Formula  Symmetry  System  Functional  Remark  Result
CdBeTe2  No. 122  cadmium-site cobalt  r2SCAN+rVV10 with HSE06 band edges  -  unpaired-spin count for q = 0 3; unpaired-spin count for q = -1 2
HgCdBe3Se5  No. 4  -  r2SCAN+rVV10  -  volume per atom 21.0 A^3/atom
Ga2Al3Sb5  No. 119  -  PBEsol  -  calculated smallest direct gap 0.743 eV
CuInO2(11-20) on a NdPdBi(110) substrate  -  -  r2SCAN+rVV10  -  work per unit area to separate the interface into two free surfaces 1.75 J/m^2; closest atomic contact across the interface 2.26 Å; potential step due to the interface dipole 0.21 eV
BeCdHg4Zn2Te8  No. 8  under 1 GPa  r2SCAN0  -  calculated band gap 1.62 eV
CdV2O2F8  No. 2  -  r2SCAN+rVV10  -  volume per atom 12.5 A^3/atom
minrecordite (CaZn(CO3)2)  -  calcium-site lanthanum  DD-RSH-CAM  -  (+/-) level relative to the valence band maximum 7.25 eV; (+/-) level's depth below the conduction band minimum 1.72 eV
Sr2ScAsO6  Fm-3m  neutral O vacancy  r2SCAN  -  M_tot(with vacancy) − M_tot(pristine) 0.00 μB
BaCaIn2Cl6  No. 146  -  r2SCAN+rVV10  -  hole effective mass in the ab plane 2.9 m0; c-axis hole mass mh,c 2.0 m0
Ir5Zn2GeB2  No. 127  -  r2SCAN  -  density of electronic states at εF 0.12 per eV per atom
AgIn5Se8  No. 111  -  PBEsol  -  lowest zone-center optical phonon frequency (negative if imaginary) 33.17 cm^-1; average lattice thermal conductivity at 300 K 2.140 W/mK; lattice thermal conductivity perpendicular to the c axis at 300 K 2.590 W/mK; c-axis lattice thermal conductivity at 300 K 1.239 W/mK; mean κ_lat of the monoisotopic crystal at T = 300 K 2.157 W/mK
Ru2Co2Cu4Al7Cd  No. 107  near configuration  r2SCAN  doubtful: the reference from which the result counts may be unsound  pair interaction energy (negative = attractive) -1.043 eV
BaRuGe  No. 129  -  r2SCAN+rVV10  -  EFG Vzz (Ba) -1.16 ×10²¹ V/m²; quadrupole asymmetry parameter for barium 0.00; magnitude of the Ba quadrupole coupling constant 6.62 MHz; highest zero-field quadrupole resonance frequency of the Ba nuclei 3.31 MHz; EFG Vzz (Ru) 7.47 ×10²¹ V/m²; quadrupole asymmetry parameter for ruthenium 0.00
Na2CaCdF6  No. 14  -  r2SCAN  -  hole effective mass along [100] 3.9 m0; mh* along b 4.0 m0
ZnTe6O13  R-3  at 300 K  r2SCAN  -  lattice thermal conductivity κL in the a direction 1.4 W/mK; κ_lat (b axis) 1.4 W/mK; c-axis lattice thermal conductivity 1.1 W/mK
Ga2Hf5N3  R-3m  -  r2SCAN  -  avg. Bader vol. (Ga) 21.8 Å3; avg. Bader vol. (Hf) 13.3 Å3; avg. Bader vol. (N) 11.9 Å3